| formula | symmetry | method | remark | result |
|---|---|---|---|---|
| CuTl₂AsO₄ | P2₁/c | r2SCAN+U | - | atomic volume 17.3 Å³/atom |
| C₂₄H₂₂N₈O₈Zn | P-1 | r2SCAN+rVV10 | - | effective mass of electrons at an angle of 7° to the crystallographic a axis 3.3 mₑ; electron effective mass at 11° from the c axis 8.9 mₑ; electron effective mass m* along a direction tilted 10° from the reciprocal axis b* 18 mₑ |
| ZnIr₂Mg₂ | Immm | r²SCAN | - | density of states at the Fermi level with spin-orbit coupling 0.52 per eV per atom; cohesive energy E_c including the spin-orbit interaction 3.85 eV atom⁻¹ |
| amorphous B42Si30N19O9 at 2.638 g/cm³ | - | r2SCAN+rVV10 | a learned potential made the glass | pressure 1.6 GPa |